Simulation summary

| Compound | Symmetry | System | Theory | Result |
|---|---|---|---|---|
| Cs2CuPuI6 | C2/m | - | r2SCAN+rVV10 shifted to the HSE06 gap | computed onset above band gap 0.07 eV; onset of direct absorption at 10 per μm 4.46 eV; direct absorption at 589 nm 0.00 per μm; efficiency of an ideal solar cell 0.5 μm thick by direct absorption 8.4 % |
| NaCl-type yttrium monotelluride | - | (110) facet, terminated by half a layer of YTe over YTe | r2SCAN+rVV10 | outer atoms move out from slab middle (Y) -0.45 Å; outer atoms move out from slab middle (Te) 0.15 Å |
| triclinic Au9ZnIn2 | P-1 | - | DFT (r2SCAN) | nearest neighbours (Au–Zn) 2.59 Å; nearest neighbours (Au–Au) 2.78 Å; nearest neighbours (Au–In) 2.79 Å |
| orthorhombic RbCu2VS4 | Ama2 | small electron polaron | DFT (r2SCAN) | trapping energy 0.06 eV; level below conduction band 0.26 eV; distortion energy 0.20 eV |
| orthorhombic sodium aurate | Cmcm | - | DFT (r2SCAN) | computed least direct gap 1.98 eV; computed band gap with spin-orbit coupling 1.52 eV |
| orthorhombic La3Zn8 | Immm | - | DFT (r2SCAN) | net magnetic moment 0.14 μB per atom |
| monoclinic C4H6As10 | P2_1/c | under 2 GPa pressure | HSE06+D3(BJ) | computed smallest direct gap 0.252 eV |
| YBS3O12 | C2/c | Ge on B's site | r2SCAN with HSE06 band edges | zero phonon line (electron capture at charge +1) 3.85 eV; relaxation energy (electron capture at charge +1) 2.87 eV |